DFT results

Within r2SCAN meta-GGA, Ni$_2$TiSc$_2$ (Immm) is found to have a Sc 3d orbital occupancy per atom of 1.8, an E$_F$-referenced center of mass of the occupied Sc 3d partial DOS of -1.78 eV, a Ti 3d orbital occupancy per atom of 3.0, an E$_F$-referenced center of mass of the occupied Ti 3d partial DOS of -1.58 eV, a Ni 3d orbital occupancy per atom of 8.8 and an E$_F$-referenced center of mass of the occupied Ni 3d partial DOS of -2.49 eV.

Sc$_2$YNa$_3$Se$_6$ (C2/m) was studied in r2SCAN meta-GGA, where its calculated E$_g$ equals 1.83 eV.

TcSnBr$_6$ (C2/m) was studied in r2SCAN+rVV10, where its electron effective mass parallel to the layers equals 1.3 m0, its electron DOS effective mass equals 2.1 m0, its N$_c$ at 300 K equals 7.4e+19 per cm³, its energy difference from the first conduction band to the next with the same spin equals 0.07 eV, its hole eff. mass equals 0.49 m0 and its in-plane hole effective mass equals 0.33 m0.

GaAgCa$_4$ (P4/mmm) was studied in r2SCAN meta-GGA, where its lightness in the CIE L*a*b* color space equals 86, its a* coordinate in CIELAB color space equals -2, its b* coordinate in CIELAB colour space equals 13 and its C* equals 13.

CdMgSeS (P3m1) was studied in r2SCAN+rVV10, where its principal EFG component V$_{zz}$ at the Mg site equals 0.45 ×10²¹ V/m², its (V$_{xx}$ − V$_{yy}$)/V$_{zz}$ at the Mg site equals 0.00, its absolute value of eQV_zz/h at the magnesium nucleus equals 2.15 MHz, its highest Mg NQR frequency equals 0.645 MHz, its principal EFG component V$_{zz}$ at the Cd site equals -1.16 ×10²¹ V/m² and its (V$_{xx}$ − V$_{yy}$)/V$_{zz}$ at the Cd site equals 0.00.

Within a dielectric-dependent hybrid + spin-orbit coupling, SrTiO3/LaGa0.75Y0.25O3 on LaGa0.75Y0.25O3(001) (remark: this method failed a lab check: barrier for electrons) is found to have a conduction-band edge of LaGa$_{0.75}$Y$_{0.25}$O$_3$ above that of SrTiO$_3$ of 2.511 eV.

Within r2SCAN meta-GGA, Al$_2$FeMn (P4/mmm) is found to have an abs. cross section per particle volume (small sphere in water, 400–700 nm) of 13 μm²/μm³ and an abs. cross section per particle volume (small sphere in water, 700–1350 nm) of 4.6 μm²/μm³.

Within r2SCAN+U, Li$_2$CoC$_2$O$_6$ (P2$_1$/c) is found to have a shortest C–O distance of 1.27 Å, a shortest Li–O distance of 1.93 Å and a shortest Co–O distance of 2.03 Å.

magnesium heptaboride (Amm2) was studied in HSE06 hybrid DFT, where its calculated E$_g$^dir equals 1.58 eV.

Within r2SCAN with HSE06 band edges, an O vacancy defect (VO) in WSb$_2$O$_6$ (P$\bar{1}$) (atomic position 2i: 0.31, 0.12, 0.44) (remark: further charges may be stable) is found to have a zero-phonon line (ZPL) for hole capture at q = 0 of 1.88 eV, a structural relaxation energy after a defect of charge 0 captures a hole of 1.06 eV, a mean energy of the phonons coupled to hole capture by a centre of charge 0 of 37 meV, a classical nonradiative hole-trapping barrier (defect charge 0 before capture) of 0.16 eV, an E$_{em}$ (radiative h⁺ capture, initial charge 0) of 0.82 eV and an emission FWHM at 300 K for hole capture in charge state 0 of 0.59 eV.

SnCoY (P$\bar{6}$2m) was studied in r2SCAN meta-GGA, where its Y 4d orbital occupancy per atom equals 2.2, its E$_F$-referenced center of mass of the occupied Y 4d partial DOS equals -2.12 eV, its Co 3d orbital occupancy per atom equals 7.9, its E$_F$-referenced center of mass of the occupied Co 3d partial DOS equals -1.75 eV, its Sn 5s orbital occupancy per atom equals 1.3 and its E$_F$-referenced center of mass of the occupied Sn 5s partial DOS equals -7.70 eV.

Within r2SCAN meta-GGA, a dilute Fe solute in orthorhombic NiGe (Pnma) (remark: it replaces Ni; with a chemical potential of -0.53 eV for the replaced atom) is found to have a solution energy relative to the elemental solute of 0.23 eV.

In3ICl2 (I4/mmm) was studied in r2SCAN+rVV10, where its splitting of the top two valence bands equals 1.25 eV.

The (110) surface of Sr2Ir (Fm-3m) (12.6 Å film) was studied in rev-vdW-DF2 (remark: doubtful: it includes the strain energy of another functional's geometry), where its surface energy per unit area equals 0.76 J/m2.

Within vdW-DF3-opt2, Rh$_2$Si (Pnma) is found to have a spin moment of rhodium of 0.00 μB.

CdBe3Te4 (I-42m) was studied in HSE06 hybrid DFT, where its volume equals 25.1 Å3/atom.